Computed values

Calculations on ZnBaPF [P4/nmm, No. 129] with HSE06 + SOC yield a undoped Seebeck coefficient (a, 600 K) of -419 μV/K, a undoped Seebeck coefficient (a, 900 K) of -258 μV/K, a undoped Seebeck coefficient (c, 600 K) of -1044 μV/K and a undoped Seebeck coefficient (c, 900 K) of -692 μV/K. With r²SCAN + SOC, we obtain for HgSbAs [R3m, No. 160] (remark: The undoped crystal's own electrons and holes change the coefficient by 10 μV/K or more up to 10²¹ per cm³ at 300 K, up to 10²¹ at 600 K and up to 10²¹ at 900 K, and the second set's often at heavier doping and lower temperature too. Those values, of which some even have their sign reversed, hang on the overlap, and on giving electrons and holes the same relaxation time. r2SCAN can close a real gap. HSE06 gives these bands no gap) a undoped Seebeck coefficient (300 K) of -19 μV/K, a undoped Seebeck coefficient (600 K) of -36 μV/K and a undoped Seebeck coefficient (900 K) of -48 μV/K.